PET-OMat-S (machine-learned potential) run on intermetallic Ti4WCu3 in P4/mmm finished: G_Hill = 40.09 GPa, Young's modulus E in the Hill approximation = 109.0 GPa, C11 = 171.1 GPa, C12 = 129.4 GPa, C13 = 108.6 GPa, C33 = 144.9 GPa
r2SCAN+rVV10 shifted to the HSE06 gap run on sodium zirconium bromide NaZrBr4 in P2/m finished: static refractive index n(0) = 2.07, high-frequency dielectric constant ε∞ = 4.30, index of refraction at 589 nm = 2.34, birefringence Δn at long wavelengths = 0.375, optical birefringence at 589 nm = 1.063, optical absorption edge at 1 μm⁻¹ (direct transitions only) = 1.59 eV
DFT-r2SCAN run on AgAsF6 in P-31c finished: zz component of the Ag electric-field-gradient tensor in its principal axis system = -0.59 ×10²¹ V/m², quadrupole asymmetry parameter for silver = 0.00, zz component of the As electric-field-gradient tensor in its principal axis system = -0.184 ×10²¹ V/m², quadrupole asymmetry parameter for arsenic = 0.00, abs(CQ) for As = 1.39 MHz, frequency of the uppermost As NQR line = 0.693 MHz
r2SCAN+rVV10 run on C2H12F5N6Sb in C2/m finished: energy offset between the first and second valence bands = 0.09 eV
r2SCAN shifted to the HSE06 gap run on silver niobium sulfide Ag7NbS6 in P1 finished: calculated absorption threshold measured from the band-gap energy = 0.26 eV, optical absorption edge at 10 μm⁻¹ (direct transitions only) = 2.43 eV, optical absorption coefficient for vertical transitions at a wavelength of 589 nm = 1.8 per μm, theoretical maximum power conversion efficiency of a 0.5 μm thick solar cell from direct absorption = 19.0 %
DFT-r2SCAN run on intermetallic Mg4Ag3Al(211) slab in Im-3m finished: work function Φ = 3.94 eV
PET-OMat-S (machine-learned potential) run on Fe3Pt3Sb2As in P-6 (remark: without LO-TO splitting) finished: top zone-centre optical mode = 240 1/cm
DFT-r2SCAN run on CaAl2O(BO3)2 in R-3c finished: mean linear expansion coefficient α at 100 K = -2.1 ×10⁻⁶ K⁻¹, mean linear expansion coefficient α at 200 K = -1.0 ×10⁻⁶ K⁻¹, mean linear expansion coefficient α at room temperature = 0.0 ×10⁻⁶ K⁻¹, mean linear expansion coefficient α at 400 K = 0.6 ×10⁻⁶ K⁻¹, mean linear expansion coefficient α at 500 K = 1.1 ×10⁻⁶ K⁻¹, mean linear expansion coefficient α at 700 K = 1.7 ×10⁻⁶ K⁻¹
DFT-HSE06 run on La2AsS in P4/mmm finished: frequency of the lowest Γ-point optical mode (negative values denote imaginary frequencies) = 85.33 1/cm
r2SCAN+rVV10 run on Bi12AlO20 in I23 finished: E_form = -1.46 eV atom⁻¹
r2SCAN+rVV10 and r2SCAN run on potassium copper antimonide K5CuSb2 in R-3m finished: Frohlich constant for electrons = 1.35, Eb (electron polaron) = 19 meV, e⁻ polaron eff. mass = 0.28 m_e, Fröhlich coupling constant α for holes = 4.34, stabilisation energy of the hole polaron = 65 meV, average longitudinal optical (LO) phonon energy = 14 meV
r2SCAN+rVV10 run on RbZnRuBr6 in P312 finished: electron effective mass in the ab plane = 3.9 m_e, conduction-band effective mass along c = 19 m_e
DFT-r2SCAN run on BaPd(IO3)4 in P1 finished: second-order elastic constant C44 = 25.6 GPa, second-order elastic constant C55 = 12.0 GPa, second-order elastic constant C66 = 13.1 GPa, second-order elastic constant C14 = 1.5 GPa, second-order elastic constant C15 = 3.4 GPa, second-order elastic constant C16 = 0.5 GPa
r2SCAN+rVV10 run on C12H8O4 in C2/c finished: effective mass of electrons = 2.30 m_e
r2SCAN+rVV10 run on ordered Mg0.75Cd0.25Se in P-43m finished: calculated lowest direct bandgap = 2.59 eV
r2SCAN and r2SCAN+rVV10 run on Sr6Te5Se in C2/m finished: low-frequency dielectric constant = 10.4